Calculated properties

Within r2SCAN+rVV10, the orthorhombic ZrTa2C(021) surface (Cmmm) is found to have a work function of 4.35 eV. Within DFT-r2SCAN, K3Mg2F7 (I4/mmm) is found to have a mean electron mass of 0.61 electron masses. cubic Cu2C (Fm-3m) was studied in DFT-PBEsol, where its lowest optical phonon at the zone centre (negative if imaginary) equals 219.3 cm⁻¹. Sc2Mg2CuAu2Zn (P-4m2) was studied in DFT-r2SCAN, where its bulk modulus equals 94 GPa. Within DFT-r2SCAN, Mg2Pd3 (C2/m) is found to have an elastic constant (C11) of 195 GPa, an elastic constant (C12) of 85.4 GPa, an elastic constant (C13) of 76.3 GPa, an elastic constant (C22) of 178 GPa, an elastic constant (C23) of 96.3 GPa and an elastic constant (C33) of 183 GPa. aluminum nitride (0001)A (P6_3mc) on molybdenum disulfide (0001) (P6_3/mmc) was studied in r2SCAN+rVV10 with HSE06 band edges, where its valence offset (film less substrate) equals -0.55 eV and its conduction offset (film less substrate) equals 3.65 eV. Within r2SCAN+rVV10, the (001) surface of NpI3 (Cmcm) (ending in I over NpI, I and I) is found to have a surface energy of 0.19 J/m². tetragonal K2UO4 (potassium uranate) (I4/mmm) was studied in DFT-r2SCAN, where its energy of formation equals -2.85 eV per atom. In the lab, it shows a formation enthalpy of -1920.7 kJ/mol (298.15 K, solution calorimetry). Within DFT-r2SCAN, the (100) surface of Ba3Pd2Ga2 (Immm) (8.7 Å film) is found to have a work function of 2.59 eV. monoclinic Sc4SnAsSe2 (P2/m) was studied in DFT-r2SCAN, where its states at Fermi level with spin-orbit coupling equals 0.30 per eV per atom. Within DFT-r2SCAN, Rb3Cd2Cl2F5 (I4/mmm) is found to have a shear modulus of 17.2 GPa, a Young's modulus of 44.5 GPa, a Poisson ratio of 0.30, a density of 4.30 g/cm³, a hydrostatic bulk modulus of 35.3 GPa and a universal anisotropy index of 1.4. V3CoIr2 (C2/m) was studied in DFT-HSE06 (remark: doubtful: the cell and its end members may not have kept one structure), where its energy of mixing from VIr and VCo in the P4/mmm structure equals -13.88 meV/atom. Within DFT-r2SCAN, monoclinic Sr2Ir2Ge (C2/c) is found to have a quadrupole coupling size (Ge) of 48.7 MHz and a highest NQR line (Ge) of 8.01 MHz. Within r2SCAN shifted to the HSE06 gap, RaPm2PdO5 (P4/mbm) (remark: 4f levels left out) is found to have an onset of direct absorption at 1 per μm of 4.08 eV, a calculated onset above band gap of 0.11 eV, an onset of direct absorption at 10 per μm of 4.18 eV, a direct absorption at 589 nm of 0.00 per μm and an efficiency of an ideal solar cell 0.5 μm thick by direct absorption of 0.0 %. orthorhombic BiMn2O2(PO4) (Pnma) was studied in r2SCAN+U, where its net moment equals 0.00 μB per atom. Within DFT-r2SCAN, monoclinic Nb6Ru5Pt (C2/m) is found to have a permittivity at 633 nm (ε1) of 5.0 and a permittivity at 633 nm (ε2) of 40. Within DFT-r2SCAN, orthorhombic MoPt2GeSi2 (Pmc2_1) is found to have an electrons per atom (filled shells, Mo 4d) of 5.6, a band centre from the Fermi level (filled shells, Mo 4d) of -2.95 eV, an electrons per atom (filled shells, Pt 5d) of 8.9, a band centre from the Fermi level (filled shells, Pt 5d) of -4.61 eV, an electrons per atom (filled shells, Ge 4s) of 1.4 and a band centre from the Fermi level (filled shells, Ge 4s) of -9.64 eV. Within DFT-HSE06, monoclinic Ca2AlSbO6 (P2_1/c) is found to have a calculated band gap of 5.14 eV. Within r2SCAN+rVV10, monoclinic ordered In0.5Al0.5S (C2/c) is found to have a bulk modulus of 27 GPa. Within r2SCAN+rVV10, Pnma Ca2GeO4(100) on P21/c As2Se3(010) is found to have a work of separation of 0.41 J/m², a shortest distance across of 2.68 Å and an interface dipole of -0.77 eV. monoclinic Tl2MoCl2F4 (C2/m) was studied in r2SCAN+U, where its mean spins with what they induce (Mo) equals 2 μB. Within DFT-r2SCAN, tetragonal Li5GaN4 (I-4m2) is found to have a shear modulus of 59 GPa and a Young's modulus of 145 GPa. tetragonal La2Pd4GeP3 (P4mm) was studied in DFT-r2SCAN, where its resistivity times mean free path along worst axis equals 17.7 ×10⁻¹⁶ Ω m². A vanadium-on-La antisite defect in monoclinic LaVO4 (lanthanum vanadate) (P2_1/c) was studied in DD-RSH-CAM, where its transition level above valence band (0/-1) equals 4.26 eV, its transition level below conduction band (0/-1) equals 2.43 eV and its transition level above valence band (-1/-2) equals 4.81 eV. the baddeleyite-structured hafnium oxide (001)–niobium(110) interface was studied in r2SCAN+rVV10 with HSE06 band edges, where its electron barrier equals 1.40 eV. rhombohedral FeCoPt5 (R3m) (+0.5% uniaxial strain along [0001]) was studied in PBEsol+DMFT, where its largest lasting moment of a d shell in the paramagnet equals 2.694 μB and its largest instantaneous moment of a d shell equals 2.898 μB. monoclinic Au6ZnSb (C2/m) was studied in DFT-r2SCAN, where its unscreened plasma energy of free electrons equals 6.10 eV, its least unscreened plasma energy over polarisations equals 5.70 eV, its plasmonic quality −ε1/ε2 at 633 nm equals 0.82, its sunlight absorbed by an opaque piece equals 28 %, its daylight through a 10 nm film equals 24 % and its width of hyperbolic range equals 0.00 eV. Within PET-MAD-S 1.6 (machine-learned potential), orthorhombic RuIr3 (Pmmm) is found to have a volume of 14.1 Å³ per atom. Within r2SCAN+U, cubic Ba2TaWO6 (Fm-3m) (at 600 K) is found to have a cubic forces at classical thermal displacements percent of harmonic of 21, a four phonon percent of heat carrying phonons scattering of 13 and a tunnelling percent of conductivity of 9. Within r2SCAN+rVV10, rhombohedral Tl2Ba(SeO3)2 (R-3m) is found to have an electron mass (in the ab plane) of 0.75 m_e and an electron mass (along c) of 1.5 m_e. trigonal Sc2Te3 (scandium(III) telluride) (P-31c) (at 600 K) was studied in r2SCAN+rVV10, where its median free path (heat carriers) equals 26 nm, its median speed (heat carriers) equals 2.0 km/s and its median lifetime (heat carriers) equals 12 ps. Within DFT-PBEsol, In on the Mg site (In_Mg) in tetragonal Mg2GdAg (I4/mmm) (1 in 16) is found to have a lattice constant a of 4.935 Å, a lattice constant c of 7.025 Å, a mean distance from the doped site to its 8 nearest neighbours of 3.041 Å and a change in volume per atom of 0.267 %.